## Al2B2P3As [P3m1, #156]
MACE-MPA-0 (machine-learned potential) results
remark: without LO-TO splitting
ω_max(Γ): 563 cm^-1

## LuRhSn [P-62m, #189]
DFT (r2SCAN) results
zz component of the Lu electric-field-gradient tensor in its principal axis system: 8.07 ×10²¹ V/m²
Lu-site field-gradient asymmetry parameter: 0.21
magnitude of CQ(Lu): 681 MHz
highest Lu NQR frequency: 145 MHz
zz component of the Sn electric-field-gradient tensor in its principal axis system: 9.83 ×10²¹ V/m²
Sn-site field-gradient asymmetry parameter: 0.97

## Zr6Ir7Ga16 [Fm-3m, #225]
DFT (r2SCAN) results
per-atom electron population of the occupied Ga(4p) states: 2.2
barycentre of the filled part of the Ga 4p band referenced to the Fermi energy: -3.91 eV

## Dy2SnS5 [Pbam, #55]
DFT (r2SCAN) results
splitting of the top two valence bands: 0.12 eV

## Y2Rh2Zn [Immm, #71], (010) slab, 8.7 Å film
DFT (r2SCAN) results
E_vac − EF: 3.4 eV

## InNbB2O6 [Pmn21]
DFT (r2SCAN) results
effective mass of electrons along the crystallographic b axis: 0.56 m_e
electron effective mass along a: 0.93 m_e
conduction-band effective mass along c: 1.7 m_e

## Sc2MgGa3 [Fmmm, #69]
DFT (r2SCAN) results
interband part of Im ε(ω) at a photon energy of 3 eV: 18
interband part of Im ε(ω) at a photon energy of 5 eV: 8.9

## ordered Sr3Si0.5Ge0.5O [Imm2, #44]
HISS results
calculated bandgap: 0.7 eV

## PdTi3S6 [R-3, #148]
DFT (r2SCAN) results
remark: metallic, and in good metals electrons carry most of the heat
Pugh's ductility index (B/G): 1.91
vl: 5.42 km/s
speed of sound (transverse waves): 3.01 km/s
Debye velocity: 3.35 km/s
TD: 380 K
minimum lattice thermal conductivity: 0.92 W m⁻¹ K⁻¹

## La4N2Se3 [C2/c, #15], at 300 K
r2SCAN+rVV10 results
heat-carrier mean free path (median): 25 nm
median group velocity of heat-carrying phonons: 2.2 km/s
median phonon scattering time for heat-carrying modes: 11 ps

## WC-type TaAs
r2SCAN+rVV10 results
magnetic moment per atom: 0.0 μB per atom

## Sc2Ir3PtSi4 [P-4m2, #115]
DFT (r2SCAN) results
compression modulus: 196 GPa